Simulation summary

GeAs₂Te₄(0001) (space group R3̄m), Te termination above As, from the bulk band edges
functional: r2SCAN+rVV10
surface ionization potential (IP): 4.6 eV

Ca₆Pd₃RhO₁₂ (calcium palladium rhodium oxide) (space group P1̄), (101̄) face
functional: DFT (r2SCAN)
surface ionization potential (IP): 3.5 eV

Cs₂KCoF₆ (cesium potassium cobalt fluoride) (space group Immm), (110) face, a half-occupied layer of Cs termination above F, from the bulk band edges
functional: r2SCAN+U
surface ionization potential (IP): 5.7 eV

AgInW2O8 (space group P2/c), (110) surface, ending in O over O, WO, In and O, from the bulk band edges
functional: DFT (r2SCAN)
surface ionization potential (IP): 7.2 eV

CsCu₃O₂ (cesium copper oxide) (space group P3̄m1), (0001) face
functional: r2SCAN+U
surface ionization potential (IP): 2.6 eV

CuCl₂ (copper chloride), nanosheet, +2.4% uniaxial strain in its plane, at right angles to a shortest lattice vector, other dimensions held
functional: r2SCAN+D4
ionization potential (IP): 7.1 eV

Ga4TeS3 (space group Cm), sheet, 1 layer
functional: rVV10
remark: doubtful
surface ionization potential (IP): 5.3 eV

Ge₇Si₂₅(010) (space group P1), Ge₂Si₆ termination above GeSi₇, from the bulk band edges
functional: hybrid DFT (HSE06)
surface ionization potential (IP): 5.0 eV